r2SCAN gives RbBaAg<sub>2</sub>Te<sub>4</sub> (space group I4mm, no. 107) a total magnetic moment of 0.00 μB/formula unit.

r2SCAN predicts that Li5CuO3 (space group P3m1) has a net magnetic moment of 0.00 μB per formula unit.

r2SCAN+rVV10 gives Ba<sub>2</sub>TiS<sub>4</sub> (space group Pnma, no. 62) a magnetic moment of 0.00 μB per formula unit.

r2SCAN gives Ag<sub>2</sub>InGaO<sub>4</sub> (space group C2/m, no. 12) a magnetic moment per formula unit of 0.00 μB.

PBEsol gives SbVCl<sub>4</sub>I<sub>4</sub> (space group Pmmm, no. 47) (remark: another spin order may be lower) a magnetic moment of 0.84 μB/formula unit.

r2SCANh predicts that Sr<sub>2</sub>MgTeO<sub>6</sub> (space group C2/m, no. 12) has a magnetic moment of 0.00 μB/formula unit.

PBEsol gives Fe<sub>4</sub>Co<sub>2</sub>SnSi (space group P-4m2, no. 115) a net magnetic moment of 10.02 μB per formula unit.

r2SCAN+D4 predicts that Nb<sub>2</sub>Sb<sub>3</sub>S<sub>4</sub> (space group P-1, no. 2) (remark: the magnetic order is undecided) has a net moment of 0.00 μB per formula unit.

r2SCAN+U gives Li<sub>8</sub>Mn<sub>2</sub>Fe<sub>2</sub>O<sub>11</sub> (space group P1, no. 1) a net magnetic moment of 0.00 μB/formula unit.

r2SCAN+rVV10 predicts that beta-PtO2 (space group Pnnm) has a net moment of 0.00 μB/formula unit.

r2SCAN gives Pt<sub>5</sub>GaP (space group P4/mmm, no. 123) a total spin moment of 0.00 μB per formula unit.

vdW-DF-cx predicts that rock-salt EuTe has a magnetic moment of 6.99 μB/formula unit.